Simulation summary

Task: estimate the DFT (r2SCAN) result for Y20FeSi11 (Amm2, no. 38).
Answer: volume of the conventional unit cell (Z = 2) 1586 Å³ and volume per atom 24.78 Å³

Q: What does PET-MAD-S 1.6+D3(BJ) (machine-learned potential) give for FrLuSe2 (R-3m, no. 166)?
A: The volume of the conventional unit cell (hexagonal axes, Z = 3) is 383.0 Å³.

Q: What does DFT (r2SCAN) give for TlBaLaSi3O9 (P-1)?
A: The volume of the conventional unit cell (Z = 2) is 460.5 Å³.

Q: What does DFT (PBE) give for CuZnInSb2 (Pmmm, no. 47)?
A: The volume of the conventional unit cell is 118.3 Å³ and the number of atoms in the cell is 5.

Task: estimate the DFT-LDA result for YScS3 (C2/m, no. 12).
Answer: volume of the conventional unit cell 431.3 Å³ and number of formula units Z 4

Task: estimate the PET-OMat-S (machine-learned potential) result for ordered Hf0.25Ti0.75 (Imm2, no. 44).
Answer: volume of the conventional unit cell 149.5 Å³ and number of atoms in the cell 8

Q: What does rVV10 give for monoclinic Cu2GeS3?
A: The volume of the conventional unit cell is 462.5 Å³ and the number of atoms in the cell is 24.

Task: estimate the PET-OMat-S (machine-learned potential) result for In6GaP4As3 (R3m).
Answer: volume of the conventional unit cell (hexagonal axes, Z = 3) 1133 Å³

Q: What does r2SCAN+rVV10 give for tetragonal Na3PS4 (P-421c)?
A: The volume of the conventional unit cell is 333.0 Å³ and the number of formula units Z is 2.

Q: What does DFT (PBEsol) give for FeBr2 (P-3m1, no. 164)?
A: The volume of the conventional unit cell (Z = 1) is 72.78 Å³.

Q: What does DFT (r2SCAN) give for B3 BeSe?
A: The volume of the conventional unit cell is 138.0 Å³ and the number of formula units Z is 4.

Q: What does MS-B86bl give for CsNa2As (R3m)?
A: The volume of the conventional unit cell (hexagonal axes, Z = 3) is 469.9 Å³.

Q: What does r2SCAN+D3(BJ) give for HfVTi3S10 (P3m1, no. 156)?
A: The volume of the conventional unit cell is 290.2 Å³ and the number of atoms in the cell is 15.

Task: estimate the MS1 result for ZrPbO4 (I-4m2, no. 119).
Answer: volume of the conventional unit cell 185.7 Å³ and number of formula units Z 2

Q: What does r2SCAN+rVV10 give for CsNd2CuSe4 (Cmcm)?
A: The volume of the conventional unit cell is 917.4 Å³ and the number of atoms in the cell is 32.

Task: estimate the DFT (PBE) result for AuCuSn2 (P-3m1, no. 164).
Answer: volume of the conventional unit cell 85.82 Å³ and number of formula units Z 1

Q: What does HSEsol give for orthorhombic PtSi (Pnma, no. 62)?
A: The volume of the conventional unit cell (Z = 4) is 117.1 Å³.

Q: What does vdW-DF-cx give for delta-Sb2Te?
A: The volume of the conventional unit cell is 279.5 Å³, the number of atoms in the cell is 9 and the volume per atom is 31.06 Å³.

Task: estimate the PET-MAD-S 1.6+D3(BJ) (machine-learned potential) result for ordered AlP0.75As0.25 (Amm2, no. 38).
Answer: volume of the conventional unit cell 332.8 Å³, number of atoms in the cell 16 and volume per atom 20.80 Å³

Q: What does PET-OMAD-S (machine-learned potential) give for Ti4Ru3Cu (Pmmm, no. 47)?
A: The volume of the conventional unit cell (Z = 1) is 112.8 Å³ and the volume per atom is 14.10 Å³.

Task: estimate the rev-vdW-DF2 result for PbSnSeS (P4/nmm).
Answer: volume of the conventional unit cell (Z = 2) 215.6 Å³

Task: estimate the DFT (r2SCAN) result for Ta2VN3 (P-62c, no. 190).
Answer: volume of the conventional unit cell 128.3 Å³ and number of formula units Z 2

Task: estimate the PET-OMat-S (machine-learned potential) result for Ba3Sr5Ca2Zn2 (Imm2, no. 44).
Answer: volume of the conventional unit cell 1111 Å³ and number of formula units Z 2

Q: What does DFT (r2SCAN) give for InNbO4 (C2)?
A: The volume of the conventional unit cell is 583.9 Å³ and the number of formula units Z is 8.